Simulation summary

* LiSO3F (space group C2/m): r2SCAN+rVV10 volume of the conventional unit cell 292.1 Å³, number of formula units Z 4
* RuNi2Cu2 (space group R-3m, rhombohedral): r2SCAN meta-GGA volume of the conventional unit cell (hexagonal axes, Z = 3) 174.0 Å³
* MnAl2O4 spinel (space group Fd-3m): PBEsol, at 300 K with vibrations, on the crystal relaxed again in that volume of the conventional unit cell 553.3 Å³, number of atoms in the cell 56
* Mg4La (space group I4/m, tetragonal): DFT-LDA volume of the conventional unit cell 245.4 Å³, number of atoms in the cell 10, volume per atom 24.54 Å³
* Ta2Mo5 (space group R-3m, rhombohedral): MACE-MPA-0 (machine-learned potential) volume of the conventional unit cell (hexagonal axes, Z = 3) 342.7 Å³, volume per atom 16.32 Å³
* copper(I) tetracyanoborate (CuBC4N4) (space group P-43m, cubic): SevenNet-0 (machine-learned potential) volume of the conventional unit cell 159.2 Å³, number of formula units Z 1, volume per atom 15.92 Å³
* In6PAs2Sb3 (space group Cm, monoclinic): N12 volume of the conventional unit cell 738.3 Å³, number of formula units Z 2
* Ir2AlSi3 (space group Pn-3m, cubic): r2SCAN meta-GGA volume of the conventional unit cell 185.5 Å³, number of atoms in the cell 12
* TiPt2S3Se3 (space group P3m1, trigonal): rev-vdW-DF2 volume of the conventional unit cell (9 atoms) 182.7 Å³
* Ru2Co2PdNi3 (space group Pmm2): WC volume of the conventional unit cell (Z = 1) 94.67 Å³
* Mn2MoN3 (space group Cm, monoclinic): r2SCAN meta-GGA volume of the conventional unit cell (24 atoms) 294.0 Å³
* LaYNi4Si4 (space group Cmmm): GGA-PBEsol volume of the conventional unit cell 304.4 Å³, number of formula units Z 2
* MoCuAl4 (space group I4/mmm, tetragonal): GGA-PBEsol volume of the conventional unit cell (Z = 2) 208.2 Å³
* Sn7Si5C2 (space group R3m): GGA-PBEsol volume of the conventional unit cell (hexagonal axes, 42 atoms) 903.6 Å³, volume per atom 21.51 Å³
* Mg2Ni12P7 (space group P-6, hexagonal): r2SCAN meta-GGA volume of the conventional unit cell (21 atoms) 246.8 Å³
* BiCuW2O8 (space group P-1, triclinic): r2SCAN+rVV10 volume of the conventional unit cell (12 atoms) 156.7 Å³
* V6CoPd (space group Pm-3, cubic): r2SCAN meta-GGA volume of the conventional unit cell (Z = 1) 104.2 Å³, volume per atom 13.02 Å³
* IrAl3 (space group P-3m1, trigonal): GGA-PBEsol volume of the conventional unit cell 60.52 Å³, number of atoms in the cell 4
* Ga2AlSbAs2 (space group P3m1, trigonal): GGA-PBEsol volume of the conventional unit cell (Z = 1) 148.0 Å³
* TaNbO5 (space group Cmcm, orthorhombic): r2SCAN meta-GGA volume of the conventional unit cell 527.6 Å³, number of formula units Z 4
* arsenic(III) telluride (As2Te3) (space group P21/c, monoclinic): r2SCAN+rVV10 volume of the conventional unit cell (20 atoms) 617.0 Å³, volume per atom 30.85 Å³
* V6Mn5Ge (space group Immm, orthorhombic): r2SCAN meta-GGA volume of the conventional unit cell (Z = 2) 327.4 Å³
* Ni4SiGe (space group Pmn21, orthorhombic): SevenNet-0 (machine-learned potential) volume of the conventional unit cell 136.9 Å³, number of formula units Z 2, volume per atom 11.41 Å³
* CrRhSn2 (space group P-3m1): r2SCAN meta-GGA volume of the conventional unit cell 1538 Å³, number of formula units Z 20
* K3LaSc2Te6 (space group C2/m): r2SCAN+rVV10 volume of the conventional unit cell (24 atoms) 819.8 Å³
* Mg3ZnTe4 (space group R-3m): GGA-PBEsol volume of the conventional unit cell (hexagonal axes, 24 atoms) 600.5 Å³
* LiOsCl6 (space group C2/m, monoclinic): r2SCAN+rVV10 volume of the conventional unit cell (16 atoms) 365.6 Å³
* Lu2ScAl5O12 (space group I41/acd): r2SCAN meta-GGA volume of the conventional unit cell 1654 Å³, number of formula units Z 8, volume per atom 10.34 Å³
* Zr2Ni2Sn (space group P4/mbm, tetragonal): r2SCAN meta-GGA volume of the conventional unit cell 170.8 Å³, number of atoms in the cell 10
* Pb2CdSTe2 (space group P-3m1): PET-OMat-S (machine-learned potential) volume of the conventional unit cell 181.6 Å³, number of formula units Z 1
* LaRuIn4 (space group Pmma): r2SCAN meta-GGA volume of the conventional unit cell 282.8 Å³, number of formula units Z 2
* Ag3PSe4 (space group Pmn21): r2SCAN meta-GGA volume of the conventional unit cell 390.1 Å³, number of formula units Z 2